crystal & symmetry & case & functional & calculated band gap at the surface [eV] \\
\hline
Li4P2O8·4H2O(001) & P21/c, #14 & terminated by H (out of OH), with O (out of OH), O, H, H, H, O, PO, LiO, O, 2 Li, O, LiO, PO, O, H, H, H, O, OH, OH and O beneath & r²SCAN & 0.00 \\
scandium sesquiselenide (Sc2Se3) & Fddd, #70 & (001) facet, ScSe2-terminated, with Sc2Se2 beneath & r²SCAN & 0.98 \\
GaRhF6 & R-3 & (10-14) surface, ending in 2 F over GaRhF2 & r²SCAN & 1.10 \\
Ca2MnVO6 & P21/m & (12-1) surface, ending in 2 O over O & r2SCAN+U & 0.90 \\
CaLaCrWO6(010) & Pc, #7 & terminated by 2 O, with Ca beneath & r2SCAN+U & 1.28 \\
MnSn4Te5(100) & I4, #79 & Te-terminated, with Sn beneath & r2SCAN+rVV10 & 0.24 \\
Rh2O3(II)-type diindium trioxide(001) & - & terminated by a half-occupied layer of O, with O and In beneath & r²SCAN & 1.04 \\
CaMnF6 & R-3 & (01-12) surface, ending in F over 2 F & r2SCAN+U & 3.54 \\